{"compound": "K2 Ni2 Pu1 S4", "space_group": "C2/m, No. 12", "method": "r²SCAN", "formation energy per atom [eV atom⁻¹]": -1.3}
{"compound": "Bi2 Ru1 Y5", "space_group": "Pnma, No. 62", "method": "r2SCAN+rVV10", "Vzz(Ru) [×10²¹ V/m²]": 5.22, "EFG asymmetry parameter η at the Ru site": 0.73, "abs(CQ) for Ru [MHz]": 58.1, "Ru NQR frequency ν_NQR (highest line) [MHz]": 16.1, "Vzz(Bi) [×10²¹ V/m²]": -10.8, "EFG asymmetry parameter η at the Bi site": 0.95}
{"compound": "Co1 Ge1 Nd1", "space_group": "P4/nmm, No. 129", "method": "r²SCAN", "number of electrons in occupied 4p states per Ge atom": 3.2, "mean energy of the filled germanium 4p states measured from the Fermi level [eV]": -2.73}
{"compound": "Tm2Ti2O7 (thulium titanate)", "space_group": "Fd-3m, No. 227", "system": "interstitial H atom", "method": "DD-RSH-CAM", "remark": "further charges may be stable; 4f levels left out", "transition level (+/-) above Ev [eV]": 4.29, "transition level (+/-) below Ec [eV]": 1.16}
{"compound": "Ca2Ag2Al", "space_group": "Immm", "method": "r²SCAN", "ε″ (interband, 3 eV)": 3.0, "ε″ (interband, 5 eV)": 4.8}
{"compound": "Ba1 Cu1 Fe1 O5 Y1", "space_group": "P4mm, No. 99", "method": "r²SCAN", "net spin moment [μB per atom]": 0.0}
{"compound": "C2H13NO12Se2U", "space_group": "P-1, No. 2", "method": "r2SCAN+rVV10", "average Bader charge of N [e]": -1.14, "average Bader charge of H [e]": 0.39, "average Bader charge of U [e]": 3.11, "average Bader charge of C [e]": 0.15, "average Bader charge of O [e]": -1.11, "average Bader charge of Se [e]": 2.99}
{"compound": "Au2 Ba1 Si2", "space_group": "I4/mmm, No. 139", "method": "r2SCAN+SOC", "mean atomic volume [A^3/atom]": 21}
{"compound": "B6 Nb4 V1", "space_group": "Cmmm, No. 65", "method": "r²SCAN", "mean atomic volume [A^3/atom]": 10}
{"compound": "Ag1 Ga2 Pd1 Sc4", "space_group": "R-3m, No. 166", "method": "r²SCAN", "Vzz(Ga) [×10²¹ V/m²]": 0.18, "EFG asymmetry parameter η at the Ga site": 0.00, "abs(CQ) for Ga [MHz]": 0.757, "Ga NQR frequency ν_NQR (highest line) [MHz]": 0.379}
{"compound": "monolayer BiTeBr stacked on monolayer BiOBr", "method": "r2SCAN+rVV10", "adhesion energy [meV Å⁻²]": 9.89, "d_int [Å]": 3.415}
{"compound": "La2MgZnSe5", "space_group": "Cmc21", "system": "(010) surface, ending in Se over Mg", "method": "r²SCAN", "E_surf [J m⁻²]": 0.4}
{"compound": "Ag1 Br6 Cs2 Y1", "space_group": "Fm-3m, No. 225", "method": "r2SCAN+rVV10", "me* (DOS) [m0]": 1.0, "300 K effective density of conduction-band states NC [cm⁻³]": 2.6e+19, "energy separation to the next conduction band [eV]": 0.12, "mh [m0]": 0.88, "hole DOS mass mdh [m0]": 7.1, "NV (300 K) [cm⁻³]": 4.7e+20}
{"compound": "Al1 Mo2 Ti1(110) surface", "space_group": "F-43m, No. 216", "system": "6.6 Å film", "method": "PET-OMat-S (machine-learned potential)", "E_surf [J m⁻²]": 2.1}
{"compound": "InAl3PSb3", "space_group": "Pmm2", "method": "PET-OMat-S (machine-learned potential)", "θD from the mean sound velocity [K]": 270.3}
{"compound": "Sr3 Y1 Zn4", "space_group": "P4/mmm, No. 123", "method": "r²SCAN", "bare conduction-electron plasma energy Ep [eV]": 3.81, "smallest eigenvalue of the unscreened plasma frequency tensor [eV]": 1.89, "lowest plasmon energy ħω_pl [eV]": 11.29, "−Re(ε)/Im(ε) at a wavelength of 633 nm": 0.47, "fraction of incident sunlight absorbed by an opaque specimen [%]": 36, "luminous transmittance T_lum for a 10 nm thin film [%]": 36}
{"compound": "C4 Cr1 Sc3", "space_group": "Immm, No. 71", "method": "r²SCAN", "Vzz(Cr) [×10²¹ V/m²]": 4.67, "EFG asymmetry parameter η at the Cr site": 0.34, "abs(CQ) for Cr [MHz]": 16.9, "Cr NQR frequency ν_NQR (highest line) [MHz]": 8.63, "Vzz(C) [×10²¹ V/m²]": 1.59, "EFG asymmetry parameter η at the C site": 0.27}
{"compound": "Cu3 Ge1", "space_group": "P63/mmc, No. 194", "method": "LDA", "mean atomic volume [A^3/atom]": 12}
{"compound": "B1 Br1 O3 Pb2", "space_group": "P321, No. 150", "system": "N substitutional on O, in the growth that favours it most", "method": "r2SCAN with HSE06 band edges", "defect formation energy at mid-gap [eV]": 2.21}
{"compound": "Na6MnTe4", "space_group": "P63mc", "method": "r2SCAN+rVV10", "root-mean-square displacement of sodium along the c axis at 298 K [Å]": 0.201, "square root of the mean-square displacement (MSD) of Na along an axis normal to c at 298 K [Å]": 0.181, "root-mean-square displacement of manganese along the c axis at 298 K [Å]": 0.148, "square root of the mean-square displacement (MSD) of Mn along an axis normal to c at 298 K [Å]": 0.132, "root-mean-square displacement of tellurium along the c axis at 298 K [Å]": 0.161, "square root of the mean-square displacement (MSD) of Te along an axis normal to c at 298 K [Å]": 0.143}
{"compound": "Sb2 Zn1", "space_group": "P21/c, No. 14", "system": "conduction-band electrons", "method": "HSE06 with spin–orbit coupling", "thermopower at 300 K for a doping level of 1e+18 cm⁻³ [uV/K]": -376, "thermopower at 300 K for a doping level of 1e+19 cm⁻³ [uV/K]": -219, "thermopower at 300 K for a doping level of 1e+20 cm⁻³ [uV/K]": -118, "thermopower at 300 K for a doping level of 1e+21 cm⁻³ [uV/K]": -28}
{"compound": "C2 N1 O3 Zr6", "space_group": "C2/m, No. 12", "method": "r²SCAN", "second-order elastic constant C46 [GPa]": 30.5}
{"compound": "Cu1 K1 O8 S2", "space_group": "P-1, No. 2", "method": "r²SCAN", "calculated Eg [eV]": 1.0}
{"compound": "cubic perovskite strontium hafnate", "method": "r²SCAN", "density ρ [g/cm3]": 7.47, "E_coh [eV atom⁻¹]": 6.95, "experiment": "SrHfO3 (perovskite): density = 7.74 g/cm³ (from unit-cell volume)"}